First-principles data

formula  symmetry  method  result
triclinic YScTe$_2$Se$_2$  #2  r²SCAN  conventional cell volume 335.0 Å³; number of formula units Z 2; volume per atom 27.92 Å³
cubic LaPo  #225  GGA-PBEsol  conventional cell volume 280.0 Å³; number of atoms in the cell 8; volume per atom 35.00 Å³
triclinic C$_{22}$H$_{25}$Br$_2$NO$_2$S$_2$Si  #2  MACE-MPA-0+D3(BJ) (machine-learned potential)  conventional cell volume (110 atoms) 1303 Å³; volume per atom 11.85 Å³
tetragonal KAgS  #129  r2SCAN+rVV10  conventional cell volume (Z = 2) 138.2 Å³; volume per atom 23.03 Å³
CuTcO4  Cmcm  r²SCAN  conventional cell volume (Z = 4) 313.0 Å³; volume per atom 13.04 Å³
NaSbSe2  P2/c  PET-MAD-S 1.6 (machine-learned potential)  conventional cell volume (Z = 4) 436.2 Å³; volume per atom 27.26 Å³
monoclinic Ca$_5$GaBi$_6$  #12  r2SCAN+rVV10  conventional cell volume (Z = 2) 704.4 Å³
Cu2ZnSiS4  Pc  HSE  conventional cell volume 293.9 Å³; number of atoms in the cell 16
monoclinic InAlBP$_3$  #8  PET-OMAD-S (machine-learned potential)  conventional cell volume 220.4 Å³; number of formula units Z 2
monoclinic Ge$_4$SSe$_7$  #6  r2SCAN+D3(BJ)  conventional cell volume 269.6 Å³; number of formula units Z 1
monoclinic Tl$_3$AsSe$_2$S  #8  GGA-PBE  conventional cell volume 435.6 Å³; number of atoms in the cell 14
tetragonal MoNi$_6$In  #123  DFT-LDA  conventional cell volume 92.96 Å³; number of atoms in the cell 8
FeSn8  P-62m  r2SCAN+rVV10  conventional cell volume (Z = 1) 221.6 Å³
rhombohedral PbSnS$_2$  #166  r²SCAN  conventional cell volume (hexagonal axes) 307.9 Å³; number of atoms in the cell 12
trigonal Ti$_2$Nb$_4$C$_3$  #164  PET-OMat-S (machine-learned potential)  conventional cell volume (9 atoms) 125.7 Å³; volume per atom 13.97 Å³
trigonal SnTiS$_2$Se$_2$  #156  DFT-LDA  conventional cell volume 255.4 Å³; number of atoms in the cell 12